DFT results

Calculations on a sheet of SnPt$_2$S$_2$Se$_4$ in C2/m (1 layer) with rVV10 yield a cleavage energy of 0.45 J m⁻².